Fe3CoAl6 (P4/mmm), double counting: fixed, bands: pbesol, kelvin: 600; PBEsol+DMFT at 600 K with a fixed double counting; proportion of states on the magnetic ions at the poorer edge of the DMFT band gap, defined as 0 if the gap is absent or set by a broad band 0.00 %; electronic heat capacity coefficient by DMFT 35 mJ/(mol K²)
CoNb3S6 (P6322); PBEsol+DMFT at 600 K with a fixed double counting; proportion of states on the magnetic ions at the poorer edge of the DMFT band gap, defined as 0 if the gap is absent or set by a broad band 0.00 %; electronic heat capacity coefficient by DMFT 53.1 mJ/(mol K²)